Computed values

| Compound | Symmetry | Theory | Result |
|---|---|---|---|
| KNa8Ag4 | I4/mmm, tetragonal | DFT (r2SCAN) | volume per atom 27 Å³ per atom |
| beta-Sr2CrO4 | Pna2_1, orthorhombic | hybrid DFT (HSE06) | max. abs. magnetic moment per Cr atom (within atomic spheres) 1.54 μB |